Simulation summary

Crystal & Symmetry & Case & Theory & Remark & Result \\
\hline
K3As7 & Cmc21 & - & r2SCAN & - & bulk modulus 13 GPa \\
MgCrB$_{4}$ & I-4m2 & - & r2SCAN & - & volume 8.2 Å³ per atom \\
(0 1 0)-oriented Ca$_{2}$Al$_{3}$Si$_{4}$ surface & Cmc2$_{1}$ & outermost layer 2 Si, subsurface Al & r2SCAN & - & surface energy 0.76 J/m² \\
C$_{15}$H$_{18}$BrNO$_{4}$S & P2$_{1}$ & - & HSE06 & - & calculated least direct gap 4.93 eV; calculated band gap with spin-orbit coupling 4.77 eV \\
Rb$_{4}$CeNp$_{3}$S$_{8}$ & R-3m & - & r²SCAN+rVV10 & - & net magnetic moment 0.81 μB per atom \\
Ta$_{2}$Nb$_{2}$C$_{3}$S$_{2}$ & R-3m & - & r²SCAN+D4 & - & shear modulus 66 GPa; Young's modulus 165 GPa \\
Zn$_{5}$SeS$_{4}$ & P3m1 & at a temperature of 300 K & r2SCAN & - & cubic forces at classical thermal displacements percent of harmonic 21; four phonon percent of heat carrying phonons scattering 13 \\
Hf$_{2}$Ta$_{2}$S$_{3}$Se$_{5}$ & Pm & ultrathin sheet, 1 layer thick & r²SCAN+D3(BJ) & - & cleavage energy 0.39 J/m² \\
Mg$_{2}$Co$_{3}$Ga & R-3m & - & r2SCAN & - & bulk modulus 117 GPa \\
Co2CuAl3 & P4/mmm & - & r2SCAN & - & largest spin moment within a sphere 0.71 μB \\
Ba3YIrO6 & R-3c & holes & r²SCAN + spin-orbit coupling & The holes are so heavy that they may hop rather than move in bands, which the calculation assumes & Seebeck coefficient at 900 K (doping 1e+18 per cm³) 796 μV/K; Seebeck coefficient at 900 K (doping 1e+19 per cm³) 598 μV/K; Seebeck coefficient at 900 K (doping 1e+20 per cm³) 399 μV/K; Seebeck coefficient at 900 K (doping 1e+21 per cm³) 195 μV/K \\
Tl$_{5}$Se$_{2}$Br & I4/mcm & - & r²SCAN+rVV10 & - & bulk over shear modulus 2.07; longitudinal sound speed 2.30 km/s; transverse sound speed 1.24 km/s; mean sound speed 1.39 km/s; Debye temperature 133 K; minimum lattice thermal conductivity 0.28 W/(m K) \\